Calculated properties

With r2SCAN with HSE06 band edges, we obtain for a Sc interstitial in calcite-type ScBO3 a PL FWHM (300 K, hole capture, initial charge +2) of 0.72 eV.

With RPBE, we obtain for the (010) surface of Ca3Ni3Cu (Cmcm) a DFT (RPBE) adsorption energy for H* of -0.47 eV, a ΔE_CO* (RPBE) of -1.746 eV and a ΔE_H* − ΔE_CO* from RPBE of 1.28 eV.

With r2SCAN, we obtain for ScIrCoGe (F-43m) (at 20 GPa) a V/N of 13.2 Å3/atom.

Calculations on Sr2La2MgRu3O12 (P1) with r2SCAN yield a current spin polarisation P of -100 %.

Calculations on Rh4PtB2 (Ima2) with r2SCAN yield an imaginary dielectric function ε2 (interband only) at 0.5 eV of 136, an imaginary dielectric function ε2 (interband only) at 0.75 eV of 78, an imaginary dielectric function ε2 (interband only) at 1 eV of 57, an imaginary dielectric function ε2 (interband only) at 1.25 eV of 41, an imaginary dielectric function ε2 (interband only) at 1.5 eV of 32 and an imaginary dielectric function ε2 (interband only) at 2 eV of 21.

Calculations on Tl4Y3BiS8 (R-3m) with HSE06 yield a calculated E_gap of 1.56 eV.

Calculations on BeZnTe2 (P3m1) (-2.25% (0001) biaxial strain, out-of-plane dimension fixed) with M05 yield a calculated E_gap of 3.20 eV.

Calculations on Ru2TiAl (P4/mmm) with r2SCAN yield a reflectance at a wavelength of 450 nm of 54 %, a reflectance at a wavelength of 550 nm of 51 %, a reflectance at a wavelength of 633 nm of 47 % and a reflectance at a wavelength of 650 nm of 47 %.

Calculations on Mo2WRu3Ni6 (C2/m) with BLYP (remark: doubtful: it includes the strain energy of another functional's geometry) yield a heat of formation of 0.01 eV per atom.

With r2SCAN, we obtain for NdZnPO (R-3m) (at 600 K) a κL ∥ a (within one 100 nm grain) of 3.6 W m-1 K-1, a phonon thermal conductivity in the b direction inside one 100 nm grain of 3.6 W m-1 K-1 and a lattice thermal conductivity along the c axis within a single 100 nm grain of 1.7 W m-1 K-1.

With r2SCAN, we obtain for Sn7STe6 (R-3m) a lowest optical phonon frequency at Γ (imaginary shown as negative) of -66.74 cm-1.

Calculations on Mg2SeS (P-4m2) (-3% uniaxial strain along [100]) with GLLB-SC yield a calculated smallest direct gap of 5.177 eV.

With r2SCAN+rVV10, we obtain for CaHPO4·2H2O (Cc) an exfoliation energy normalised by in-plane area of 40.5 meV/Å², a layer exfoliation energy (ΔE_exf) of 49 meV/atom, a rigid-layer exfoliation energy of 63.0 meV/Å² and an ionization potential of the 2D sheet of 6.51 eV.

With HSE06, we obtain for UGeSe (I4/mmm) a calculated E_gap of 0.00 eV.

Calculations on AgCu2NbSe4 (P-42m) with r2SCAN+rVV10 and r2SCAN yield an average longitudinal optical (LO) phonon energy of 26 meV.

Calculations on C13H18O6 (C2) with r2SCAN+rVV10 yield a CBM effective mass of 13.00 m₀.